Simulation summary

LiBO2 (space group I-42d, no. 122), temperature: 300, grain: 20
functional: Boltzmann equation in the hybrid HSE06
average κL at 300 K (HSE06, BTE): 36.17 W/m·K
lattice thermal conductivity along the least conductive direction at 300 K (BTE, HSE06): 35.15 W/m·K
max/min LTC anisotropy at 300 K (DFT-HSE06 + BTE): 1.09
HSE06-BTE average phonon linewidth normalized by frequency at 300 K: 0.76 %
ratio of coherences' conductivity κC to total lattice thermal conductivity at 300 K (Boltzmann equation, HSE06): 1.30 %
HSE06 mean lattice thermal conductivity κ_lat at 300 K including boundary scattering in 20 nm grains: 11.2 W/m·K

Sn5Ge (space group Ccce, no. 68), temperature: 300
functional: Boltzmann equation in the hybrid HSE06
average κL at 300 K (HSE06, BTE): 10.08 W/m·K
lattice thermal conductivity along the least conductive direction at 300 K (BTE, HSE06): 8.58 W/m·K
max/min LTC anisotropy at 300 K (DFT-HSE06 + BTE): 1.26
average frequency-normalised phonon broadening at 300 K at the HSE06 level: 0.8 %